DFT results

SrFeTeO6 (C2), at 600 K; r²SCAN+U; frequency below which phonons contribute 50% of κL in 100 nm grains: 76 1/cm; frequency below which phonons contribute 90% of κL in 100 nm grains: 301 1/cm
PtRh2V (P4/mmm); LAK; E_form: -0.4 eV atom⁻¹
weberite-type Na2Te2O7, mobile electrons; HSE06 with spin–orbit coupling; S (300 K, doping 1e+18 cm⁻³): -389 uV/K; S (300 K, doping 1e+19 cm⁻³): -200 uV/K; S (300 K, doping 1e+20 cm⁻³): -62 uV/K
Ni2In-type rubidium sulphide; r²SCAN+rVV10; CBM effective mass: 0.31 m₀
AgICl (C2/m); r²SCAN+rVV10; principal EFG component Vzz at the Cl site: -7.86 ×10²¹ V/m²; Cl-site field-gradient asymmetry parameter: 0.41; Cl quadrupolar coupling constant CQ (absolute value): 15.5 MHz; Cl NQR frequency ν_NQR (highest line): 7.98 MHz
MnAgCl5 (Cc); r²SCAN+U+rVV10; magnetic moment per atom: 0.0 μ_B/atom
Mn2CoAl (F-43m); r²SCAN+DMFT at 600 K with a fixed double counting; minimum of the magnetic-ion character at the VBM and at the CBM (DMFT, 0 if gapless or if the gap is set by a wide band): 0.00 %
Cu2GeTeS2 (Imm2); r²SCAN; electron m* (∥ a): 0.18 m₀; electron effective mass me* along the c direction: 0.38 m₀; electron effective mass along b: 0.46 m₀
KSrTaS4 (P21/m); HSE06; theoretical lowest direct bandgap: 3.39 eV; theoretical band gap including spin-orbit coupling: 3.39 eV; theoretical spin-orbit-corrected direct band-gap energy: 3.39 eV
Ag2Au3Sn2 (P-1); r²SCAN; Ag-site field-gradient asymmetry parameter: 0.97; principal EFG component Vzz at the Sn site: 17.5 ×10²¹ V/m²; Sn-site field-gradient asymmetry parameter: 0.22
SrAg2MgF6 (P21/c), holes; r²SCAN with spin–orbit coupling (remark: The holes are so heavy that they may hop rather than move in bands, which the calculation assumes); S (600 K, doping 1e+18 cm⁻³): 835 uV/K; S (600 K, doping 1e+19 cm⁻³): 637 uV/K; S (600 K, doping 1e+20 cm⁻³): 438 uV/K; S (600 K, doping 1e+21 cm⁻³): 238 uV/K
Al4CoRu2 (R-3m), uniaxial [11-20] strain of +2%, laterally clamped; r²SCAN; mean nearest-neighbour distance: 2.508 angstrom; minimum first-shell coordination distance d_min of Co: 2.507 angstrom; largest Co–ligand distance in the first coordination shell: 2.585 angstrom